Simulation summary

| Formula | Space group | Theory | Result |
|---|---|---|---|
| YZr3Si4 | Pmma | r²SCAN | density ρ 5.31 g/cm3; decomposition energy (negative if stable) 36 meV/atom; crystal binding energy relative to isolated atoms 5.91 eV atom⁻¹; total DOS at the Fermi energy 0.42 per eV per atom |
| Tl2Ca2Se3 | R-3m | GGA-PBE | density ρ 5.64 g/cm3; crystal binding energy relative to isolated atoms 3.56 eV atom⁻¹ |